Calculated properties

Task: estimate the DFT-HSE06 result for the (100) surface of C₁₂H₈Ag₂N₄ (C2/c, no. 15) (a half-occupied layer of Ag termination above N, from the bulk band edges).
Answer: surface ionisation energy 6.2 eV

Task: estimate the r2SCAN+U result for the (010) surface of NaLaNiWO6 (P21/m) (ending in half a plane of O over NaLaNiWO2, from the bulk band edges).
Answer: surface ionisation energy 6.8 eV

Q: What does DFT-HSE06 give for the (111) surface of Ca₃F₈Sr (Pm3̄m, no. 221) (4 F termination above SrCa₃, from the bulk band edges)?
A: The surface ionisation energy is 9.5 eV.

Task: estimate the DFT-HSE06 result for the (0001) surface of Ba₂H₆Mg (P3̄m1, no. 164) (Ba termination above 3 H, from the bulk band edges).
Answer: surface ionisation energy 4.1 eV

Q: What does DFT-r2SCAN give for the (11-1) surface of La2O2(O2) (C2/m)?
A: The surface ionisation energy is 5.0 eV.

Q: What does DFT-r2SCAN give for the (0001) surface of GeSn (P6₃/mmc, no. 194) (film thickness: 14.1 Å, termination: H)?
A: The surface ionisation energy is 4.5 eV.

Q: What does DFT-r2SCAN give for the (100) surface of beta-BeO?
A: The surface ionisation energy is 7.2 eV.

Task: estimate the rVV10 result for a freestanding sheet of F₂O₂U (R3̄m, no. 166) (3-layer slab).
Answer: surface ionisation energy 9.0 eV

Task: estimate the DFT-r2SCAN result for the (001) surface of MgZnSi2P4 (I-4) (ending in half a plane of MgSi over 2 P, from the bulk band edges).
Answer: surface ionisation energy 4.8 eV

Q: What does DFT-r2SCAN give for the (001) surface of Cu₂Ga₂Se₃Te (C2, no. 5) (Cu termination above Te, from the bulk band edges)?
A: The surface ionisation energy is 4.8 eV.

Q: What does r2SCAN+rVV10 give for the (0001) surface of 1T-GeS₂ (P3̄m1, no. 164)?
A: The surface ionisation energy is 6.7 eV.

Task: estimate the r2SCAN+rVV10 result for the (0001) surface of Sb₂Se₂Te (R3̄m, no. 166).
Answer: surface ionisation energy 5.4 eV

Task: estimate the r2SCAN+rVV10 result for the (0001) surface of W2MoSe2S4 (P-6m2) (ending in S over W, S and Se, from the bulk band edges).
Answer: surface ionisation energy 5.3 eV

Task: estimate the DFT-HSE06 result for the (100) surface of BiCuOSe (P4/nmm, no. 129) (BiCuOSe termination above BiCuOSe, from the bulk band edges).
Answer: surface ionisation energy 4.6 eV

Task: estimate the HISS result for the (010) surface of CdHg2Te3 (Cc) (20.7 Å film).
Answer: surface ionisation energy 5.6 eV

Task: estimate the DFT-HSE06 result for the (0001) surface of CaSiTeO6 (P312) (ending in half a plane of Ca over 3 O, from the bulk band edges).
Answer: surface ionisation energy 5.9 eV